At the DFT-r2SCAN level, Na2NiTiO4 (P2/m, No. 10) shows a theoretical band gap of 1.7 eV.
According to DFT-HSE06, NaCa2BiO5 (Immm, No. 71) (remark: doubtful: two programs disagree under PBEsol) has a theoretical band gap of 2.9 eV.